At the DFT-r2SCAN level, tetragonal strontium copper oxychloride (Sr₂CuO₂Cl₂) (I4/mmm) shows a cell volume V (Z = 2) of 247.5 Å³.